Computed values

Calculations on ordered Al$_{0.5}$Ga$_{0.5}$Te [P4/mmm] (3 + 3 superlattice) with r2SCAN meta-GGA yield a formation enthalpy of -0.23 eV per atom.

Calculations on ordered HgSn$_{0.5}$Ge$_{0.5}$Sb$_{2}$ [I$\bar{4}$] with SevenNet-0 (machine-learned potential) yield a formation enthalpy of 0.03 eV per atom.